DFT results

r2SCAN predicts that Mg2CdZnS4 (P-4m2) has a total (electronic + ionic) dielectric constant of 7.5.
r²SCAN and r²SCAN+rVV10 predicts that Ag₂SSe₂Sn (Cmc2₁, no. 36) has a total (electronic + ionic) dielectric constant of 12.4.